crystal; case; theory; remark; E_f (q = +1) [eV]; E_f (q = 0) [eV]; E_f (q = -1) [eV]
a-La–Al–O (20 at.% La, 20 at.% Al and 60 at.% O); Cl_O defect, mean of the individual site values, EF at the valence band top, Δμ = 0 relative to the Cl₂ and O₂ molecules; r2SCAN meta-GGA; "the same calculation in HSE06 failed its lab check; a learned potential made the glass"; 0.54; 4.40; 8.23